Calculated properties

[HSE] GdInAl2 (P4/mmm, tetragonal) (remark: another spin order may be lower): net magnetic moment = 7.10 μB/formula unit
[r²SCAN] TcAu2Tl5 (P-6, hexagonal): net magnetic moment = 0.00 μB/formula unit
[r2SCAN+rVV10] NpPd2Sb (Pnma, orthorhombic) (remark: the magnetic order is undecided): net magnetic moment = 0.00 μB/formula unit
[r2SCAN+rVV10] Cs4CaCr3I12 (Im-3, cubic): net magnetic moment = 12.0 μB/formula unit